Computed values

Crystal	Symmetry	Case	Theory	Remark	Result
tetragonal ScTiP	P4/nmm	-	vdW-DF	-	density of states within about 0.4 eV of the Fermi level 0.815 states/eV per atom
tetragonal NbI2	I-4m2	-	a learned potential, on slabs that it relaxed and DFT didn't	-	mean surface energy of the equilibrium shape, from slabs that a learned potential relaxed and DFT didn't 0.13 J/m²; share of the equilibrium shape on its main form of face, from slabs that a learned potential relaxed and DFT didn't 76 %; flatness of the equilibrium shape, from slabs that a learned potential relaxed and DFT didn't 1.47; elongation of the equilibrium shape, from slabs that a learned potential relaxed and DFT didn't 1; sphericity of the equilibrium shape, from slabs that a learned potential relaxed and DFT didn't 0.87
Li2GeF6	P42/mnm	As on Ge's site	r²SCAN with HSE06 band edges	further charges may be stable	zero phonon line (hole capture at charge -1) 5.28 eV; relaxation energy (hole capture at charge -1) 2.05 eV; mean phonon energy (hole capture at charge -1) 60 meV; lower bound on the Huang Rhys factor (hole capture at charge -1) 34.4; classical barrier to nonradiative capture (hole capture at charge -1) 1.27 eV; emission peak if radiative (hole capture at charge -1) 3.23 eV
cubic EuPo	Fm-3m	-	r²SCAN+rVV10	-	bulk over shear modulus 1.46; longitudinal sound speed 2.82 km/s; transverse sound speed 1.69 km/s; mean sound speed 1.87 km/s; Debye temperature 167 K; minimum lattice thermal conductivity 0.31 W/(m K)
cubic Nb6RhPd (111) surface	Pm-3	terminated by half a plane of Pd over 3 Nb	r2SCAN	-	work function 3.79 eV
orthorhombic Na2Pd3O4 (011) surface	Immm	terminated by Pd over O, from the bulk band edges	r2SCAN	-	surface electron affinity 3.60 eV
monoclinic K2Sn2S5	C2/c	hole carriers	HSE06+SOC	-	Seebeck coefficient at 300 K (doping 1e+18 per cm³) 591 μV/K; Seebeck coefficient at 300 K (doping 1e+19 per cm³) 393 μV/K; Seebeck coefficient at 300 K (doping 1e+20 per cm³) 203 μV/K; Seebeck coefficient at 300 K (doping 1e+21 per cm³) 71 μV/K
orthorhombic HfRhIrPt	Pmmm	-	r2SCAN	-	field gradient's asymmetry (Rh) 0.97
Ru2ZnB	Cmcm	-	r2SCAN	-	shear modulus 115 GPa; Young's modulus 297 GPa; Poisson ratio 0.29; density 9.83 g/cm³; hydrostatic bulk modulus 238 GPa; universal anisotropy index 0.26
Cs4AuHCl2	P2/m	+1.5% uniaxial strain along [010]	PET-MAD-S 1.6 (machine-learned potential)	-	volume 41.9 Å³/atom
cubic Sn4S5	P2_13	-	HSE06	-	calculated band gap 1.79 eV
triclinic C8H10Br2CdN6O2	P-1	-	HSE06	-	calculated band gap 4.53 eV
C14 Laves phase Mo2Ni3Si	-	-	r2SCAN	-	net moment 0.00 μB/atom
Mg2Ni3Ir	R-3m	193Ir Mössbauer spectrum	r2SCAN	-	isomer shift against Ir metal (Ir) 1.39 mm/s
triclinic Hg(UO2)2(SeO4)3 (001) surface	P-1	-	r²SCAN+rVV10	from the mean of two faces 0.6 eV apart	surface semilocal ionisation energy 8.07 eV; surface semilocal electron affinity 5.90 eV
rhombohedral HgGa4Sb4Se	R3m	-	r²SCAN+rVV10	-	band centre from the valence band top (filled shells, Sb 5s) -9.65 eV; electrons per atom (filled shells, Sb 5p) 3.4; band centre from the valence band top (filled shells, Sb 5p) -2.97 eV; electrons per atom (filled shells, Se 4p) 4.8; band centre from the valence band top (filled shells, Se 4p) -3.15 eV
monoclinic NbIrSe4	Cm	iridium-193 Mössbauer spectra	r²SCAN+rVV10	-	isomer shift against Ir metal (Ir) -0.59 mm/s
K2Ce(PO4)2	I41/amd	-	r²SCAN shifted to the HSE06 gap	-	onset of direct absorption at 1 per μm 3.18 eV; calculated onset above band gap 0.03 eV; onset of direct absorption at 10 per μm 3.24 eV; direct absorption at 589 nm 0.00 per μm; efficiency of an ideal solar cell 0.5 μm thick by direct absorption 2.9 %
orthorhombic NbMo2Si6	C222	biaxially strained by +2% in the (001) plane	r2SCAN	-	density of states within about 0.2 eV of the Fermi level 0.267 states/eV per atom; energy relative to the unstrained cell 14.13 meV/atom; mean in-plane stress, positive in tension 7.858 GPa
triclinic Ca6MnAl(BO3)6	P-1	-	r²SCAN+U	-	free path beyond which half of the heat is carried at 300 K by the Boltzmann equation in r2SCAN+U 6.6 nm; share of the heat-carrying phonons' scattering that is by four-phonon collisions at 300 K by the Boltzmann equation in r2SCAN+U 16.9 %
orthorhombic Rh5Pt6Zn	Immm	-	r2SCAN	-	plasma frequency 4.22 eV; rms Fermi velocity 2.88 ×10⁵ m/s; resistivity times mean free path 9.14 ×10⁻¹⁶ Ω m²; lowest plasma frequency 3.76 eV; highest plasma frequency 4.46 eV; resistivity times mean free path along best axis 8.25 ×10⁻¹⁶ Ω m²
hexagonal Ba3ScTe5	P6_3/mcm	-	r²SCAN+rVV10	-	width of the clear window above the lowest plasmon 0.00 eV; width of the hyperbolic range of photon energy 0.79 eV; chroma C* 4; lightness L* 59; redness a* -2; yellowness b* -4
monoclinic LaSc3Te6	P2_1/m	-	r²SCAN+rVV10	-	electron mass (along b) 0.50 m_e; electron mass (at 2° from a) 1.3 m_e; electron mass (at 2° from the normal to the ab plane) 1.4 m_e
monoclinic Hf3CoBi	P2_1/m	-	r2SCAN	-	unscreened plasma energy of free electrons 2.56 eV; least unscreened plasma energy over polarisations 1.87 eV; lowest plasmon 17.37 eV; sunlight absorbed by an opaque piece 47 %; daylight through a 10 nm film 25 %; width of hyperbolic range 0.00 eV